formula  space group  case  theory  result
Ca2MnIr3Ge4  P-4m2  neutral Ca vacancy, Ca-rich  DFT-r2SCAN  formation energy before geometry optimization 3.60 eV; total magnetic moment change ΔM 0.3 μB
Ga7AlP8  F-43m  neutral P vacancy, site 16e at 0.88 0.88 0.88, P-rich  DFT-r2SCAN  formation energy before geometry optimization 4.31 eV; total magnetic moment change ΔM 1 μB
LaIrIn  P-62m  neutral In vacancy, In-rich  DFT-r2SCAN  formation energy before geometry optimization 2.27 eV; total magnetic moment change ΔM 0.0 μB
monoclinic gadolinium molybdate  -  neutral Gd monovacancy, Gd-rich  DFT-r2SCAN  formation energy before geometry optimization 17.09 eV; total magnetic moment change ΔM -8 μB
Y6Ge3SeS2  C2/m  neutral Y vacancy, site 4i at 0.17 0 0.58, Y-rich  DFT-r2SCAN  formation energy before geometry optimization 5.17 eV
La3YO6  R-3  neutral O vacancy, site 18f at 0.03 0.21 0.41, O-rich  DFT-r2SCAN  formation energy before geometry optimization 6.95 eV; total magnetic moment change ΔM 0.0 μB
cubic ZnNiCr4S8  No. 216  neutral Cr monovacancy, Cr-rich  DFT-r2SCAN  formation energy before geometry optimization 5.41 eV; total magnetic moment change ΔM -6 μB